First-principles data

beta-cristobalite SiO2 in I-42d / PBEsol / bulk elastic modulus 23 GPa; vs experimental value: SiO2 (amorphous, fused silica): bulk modulus 38 GPa
Ru2IrNi in P3m1 / PBEsol / orientationally averaged ρλ figure of merit 5.971 10⁻¹⁶ Ω m² / bulk resistivity × MFP, basal plane 5.696 10⁻¹⁶ Ω m² / ρ0λ along c 6.611 10⁻¹⁶ Ω m² / Poisson's ratio from the Hill-averaged bulk and shear moduli 0.294 / polycrystalline longitudinal sound velocity 6.006 km/s / transverse acoustic velocity vT in polycrystalline form 3.245 km/s